Simulation summary

## LiNpHfS4 (Imma, No. 74)
DFT-r2SCAN results
volume: 24.0 Å³ per atom

## Kr (P6_3/mmc, No. 194)
MACE-MPA-0+D3(BJ) (machine-learned potential) results
volume: 50.3 Å³ per atom